Ca2MnPt4Ge3 (P-4m2) / r²SCAN / EFG tensor eigenvalue V_zz for Ca 0.94 ×10²¹ V/m² / η_Q(Ca) 0.39 / Ca quadrupolar coupling magnitude 0.932 MHz / position of the highest-frequency peak in the calcium NQR spectrum 0.197 MHz / EFG tensor eigenvalue V_zz for Mn 1.52 ×10²¹ V/m² / η_Q(Mn) 0.00
La4BiTeSe2 (P2/m) / r2SCAN+rVV10 / EFG tensor eigenvalue V_zz for Bi 1.93 ×10²¹ V/m² / η_Q(Bi) 0.21 / Bi quadrupolar coupling magnitude 19.7 MHz / position of the highest-frequency peak in the bismuth NQR spectrum 3.27 MHz / EFG tensor eigenvalue V_zz for Te 2.59 ×10²¹ V/m² / η_Q(Te) 0.83
GeLa4Sb2Te (P2/m) / r2SCAN+rVV10 / EFG tensor eigenvalue V_zz for Ge -1.13 ×10²¹ V/m² / η_Q(Ge) 0.02 / Ge quadrupolar coupling magnitude 5.38 MHz / position of the highest-frequency peak in the germanium NQR spectrum 0.896 MHz / EFG tensor eigenvalue V_zz for Te -2.96 ×10²¹ V/m² / η_Q(Te) 0.52
FeLaMgNiO6 (Pc) / r2SCAN+U / EFG tensor eigenvalue V_zz for Fe -0.75 ×10²¹ V/m² / η_Q(Fe) 0.47
CaYAg3 (Cmcm) / r²SCAN / EFG tensor eigenvalue V_zz for Ca 0.60 ×10²¹ V/m² / η_Q(Ca) 0.30 / Ca quadrupolar coupling magnitude 0.594 MHz / position of the highest-frequency peak in the calcium NQR spectrum 0.126 MHz / EFG tensor eigenvalue V_zz for Y -1.69 ×10²¹ V/m² / η_Q(Y) 0.20
calcium palladium antimonide (Ca3Pd8Sb) (R3m) / r²SCAN / EFG tensor eigenvalue V_zz for Sb 3.05 ×10²¹ V/m² / η_Q(Sb) 0.00 / Sb quadrupolar coupling magnitude 40.1 MHz / position of the highest-frequency peak in the antimony NQR spectrum 12.0 MHz
Ni4Zn3In (R-3m) / r²SCAN / EFG tensor eigenvalue V_zz for In -1.14 ×10²¹ V/m² / η_Q(In) 0.00 / In quadrupolar coupling magnitude 21.4 MHz / position of the highest-frequency peak in the indium NQR spectrum 3.56 MHz
Ba2NiO6Te (Fm-3m) / r2SCAN+U / EFG tensor eigenvalue V_zz for Ba -0.022 ×10²¹ V/m² / η_Q(Ba) 0.00 / Ba quadrupolar coupling magnitude 0.128 MHz / position of the highest-frequency peak in the barium NQR spectrum 0.064 MHz / EFG tensor eigenvalue V_zz for Ni -0.12 ×10²¹ V/m² / η_Q(Ni) 0.00
Ti5Ru6Ga (Immm) / r²SCAN / EFG tensor eigenvalue V_zz for Ga -0.22 ×10²¹ V/m² / η_Q(Ga) 0.36 / Ga quadrupolar coupling magnitude 0.916 MHz / position of the highest-frequency peak in the gallium NQR spectrum 0.468 MHz
RbBiH2F8 (P-1) / r2SCAN+rVV10 / EFG tensor eigenvalue V_zz for Rb 5.09 ×10²¹ V/m² / η_Q(Rb) 0.96 / Rb quadrupolar coupling magnitude 16.4 MHz / position of the highest-frequency peak in the rubidium NQR spectrum 9.39 MHz / EFG tensor eigenvalue V_zz for Bi 20.3 ×10²¹ V/m² / η_Q(Bi) 0.37